crystal & symmetry & theory & DOS at the Fermi level (SOC included) [per eV per atom] & E$_{coh}$ with spin-orbit coupling [eV/atom] \\
\hline
LaIrP & I41md & DFT-r2SCAN & 0.57 & 5.86 \\
Ir1 Ti2 & Cmcm, orthorhombic & DFT-r2SCAN & 0.61 & 5.99 \\